AM05 predicts that LuNb2Al4 in I4/mmm has a DOS near E_F (about ±0.2 eV) of 0.487 states/eV per atom.
r2SCAN predicts that ScRh2Bi in Fm-3m has an atomic volume of 17.5 A^3/atom.
r2SCAN+rVV10 with HSE06 band edges gives the Sc2Si2O7 (110)/Y2GeO5 (20-1) heterojunction a valence band lineup (Sc2Si2O7 measured from Y2GeO5) of -0.58 eV and a conduction band lineup (Sc2Si2O7 measured from Y2GeO5) of -0.06 eV.
r2SCAN gives Sc6Zn5Sn in Cmmm an atomic volume of 19.1 A^3/atom.
DD-PBE0+SOC predicts that SO3 in P21/c has a computed E_g^dir of 10.22 eV.
r2SCAN predicts that ScZr4In5 in P4/mmm has an unscreened plasma energy of the conduction electrons of 4.45 eV, a lowest principal unscreened plasma frequency of 3.01 eV, an energy of the lowest-lying plasmon of 14.16 eV, a solar energy absorption of an opaque layer of 48 %, a visible light transmittance of a 10 nm film of 28 % and a bandwidth of hyperbolic dispersion of 0.00 eV.
r2SCAN+rVV10 gives CsBa2Br5 in P2_1/c (remark: without LO-TO splitting) a top zone-centre optical mode of 141 cm-1.
r2SCAN+U predicts that SrVSi2O6 in C2/c (calculated at 300 K) has a κ_lat of 6.8 W/mK, an isotopically pure lattice thermal conductivity of 6.9 W/mK, a κ_L at 100 nm grain size of 4.9 W/mK, a lattice thermal diffusivity (D_lat) of 2.9 mm²/s, an isochoric heat capacity per unit volume of 2.38 MJ/(m³ K) and a heat-capacity-weighted relative anharmonic linewidth (% of phonon frequency) of 1.2.
r2SCAN gives ThNiSi3 in Cmmm a Th 6d contribution to N(E_F) in states per eV per Th atom of 0.31, a Th 5f contribution to N(E_F) in states per eV per Th atom of 0.28, a Ni 3d contribution to N(E_F) in states per eV per Ni atom of 0.21 and a Si 3p contribution to N(E_F) in states per eV per Si atom of 0.16.
r2SCAN+rVV10 gives a-BSiOxNy (B:Si = 50:50, O:N = 90:10) (remark: a learned potential made the glass; the cells have voids) an electronic dielectric constant ε_el of 2.31 and a relative permittivity ε_r (static) of 3.96.
r2SCAN+rVV10 predicts that tellurite (tellurium dioxide) has a m_e*[010] of 0.71 m0, a m_e* along a of 0.85 m0 and an electron effective mass along the c axis of 1.2 m0.
HSE06 predicts that Tl2BeSnS4 in I-4 has a computed band-gap energy of 2.48 eV.
r2SCAN predicts that Co5Rh in Cmmm has a net magnetization of 1.75 μ_B/atom.
r2SCAN gives BaSn3O4 in P-62c a Pugh's ratio B/G of 1.76, a longitudinal elastic wave velocity (v_l) of 3.45 km s⁻¹, a speed of sound (transverse waves) of 1.96 km s⁻¹, an average sound velocity of 2.18 km s⁻¹, a Debye temp. of 241 K and a minimum lattice contribution to the thermal conductivity of 0.57 W/mK.
r2SCAN with HSE06 band edges predicts that interstitial Si in sillimanite (Al2SiO5) in Pnma has a (+3/+4) defect level above the top of the valence band of 2.57 eV, a (+3/+4) defect level below the bottom of the conduction band of 4.50 eV, a (0/+1) defect level above the top of the valence band of 4.60 eV, a (0/+1) defect level below the bottom of the conduction band of 2.47 eV, a (−3/0) defect level above the top of the valence band of 6.34 eV and a (−3/0) defect level below the bottom of the conduction band of 0.73 eV.
r2SCAN+U+rVV10 shifted to the HSE06 gap predicts that Sr3MnBr8 in C222 has a refractive index at 589 nm for light polarized along a of 1.74, a refractive index at 589 nm for light polarized along b of 1.75 and a n_c(589 nm) of 1.76.
r2SCAN+U and HSE06 predicts that LaMo3(BO3)4 in R32 has a strongest IR peak position of 1203 cm-1, an intensity of the strongest infrared line of 7001 km/mol, a sum of infrared (IR) band intensities of 20176 km/mol and a max. polar LO freq. of 1428 cm-1.
r2SCAN gives PdV2S4 in P-1 a Pugh's ratio B/G of 1.79, a longitudinal elastic wave velocity (v_l) of 5.04 km s⁻¹, a speed of sound (transverse waves) of 2.85 km s⁻¹, an average sound velocity of 3.17 km s⁻¹, a Debye temp. of 365 K and a minimum lattice contribution to the thermal conductivity of 0.89 W/mK.
r2SCAN+rVV10 gives Mg3CrGa12As16 in I-43m a compression modulus of 67 GPa.
HSE06 gives Zr2MoCu in P4/mmm (lattice fixed to that of Zr2MoAu) a computed band-gap energy of 0.00 eV.
r2SCAN predicts that Ba4PdSi3 in Pmm2 has a compression modulus of 30 GPa.
HSE06 predicts that CsTl2MnBr8 in P2/m has a max abs(m) in Mn atomic spheres of 3.72 μ_B.
r2SCAN with spin–orbit coupling predicts that valence-band holes in SbB3O6 in C2 has a peak τ-scaled power factor σS²/τ at 300 K of 8.8 ×10¹⁰ W/(m K² s), a peak τ-scaled power factor σS²/τ at 600 K of 19 ×10¹⁰ W/(m K² s) and a peak τ-scaled power factor σS²/τ at 900 K of 26 ×10¹⁰ W/(m K² s).
r2SCAN predicts that Cm6ReO12 in R-3 has an atomic volume of 14.8 A^3/atom.
r2SCAN+U gives orthorhombic yttrium cobaltite (calculated at 300 K) an intragrain lattice thermal conductivity along a for a grain size of 100 nm of 6.7 W/mK, a b-axis lattice thermal conductivity of a single 100 nm grain of 6.9 W/mK and a κ_L along c in a single 100 nm grain of 6.4 W/mK.
r2SCAN predicts that Zr4NiPt3Ge4 in Pm has an atomic volume of 16.8 A^3/atom.
PET-MAD-S 1.6 (machine-learned potential) predicts that Rb2NaInF6 in I4/m ((110) in-plane biaxial strain of +2.4%) (remark: doubtful) has a strain energy per atom of 4.955 meV atom⁻¹ and a mean in-plane stress σ_∥ (positive = tensile) of 1.903 GPa.
r2SCAN+rVV10 gives SrTeSe2 in Pm a VB1–VB2 splitting of 0.45 eV.
PBEsol gives a neutral Fe vacancy (next to 3 Fe, 1 Mn and 8 Ni) in Mn2Fe3Ni5 in P2/m (30-atom cell) (remark: doubtful: the cells may be in different spin or electronic states, so their differences needn't come from the stated change) a DOS near E_F (about ±0.4 eV) of 1.005 states/eV per atom.
HSE06+D3 gives Pb2Bi2Te2Se3 in P-3m1 an atomic volume of 29.4 A^3/atom.
HSE06 predicts that Fr2AsOCl4F in I4mm (remark: doubtful: it includes the strain energy of another functional's geometry) has a ΔH_mix relative to Fr2AsOF5 (I4mm) and Fr2AsOCl5 (I4mm) of 3.401 meV atom⁻¹.
PBEsol gives Cs2MgH4 in I4/mmm (biaxially strained by +2.4% in the (100) plane, cell otherwise fixed) a lowest Γ-point phonon frequency excluding acoustic modes (imaginary reported as negative) of 59.73 cm-1, an average electronic part of the relative permittivity of 3.736 and a direction-averaged n(0) of 1.933.